Calculated properties

[HSE06 with spin-orbit coupling] GeS (germanium monosulfide) in Cmcm, orthorhombic: offset of the lowest direct bandgap above the fundamental bandgap (HSE06 hybrid functional with spin–orbit interaction) = 0.00 eV, Eg(HSE06) − Eg(HSE06+SOC) = 0.01 eV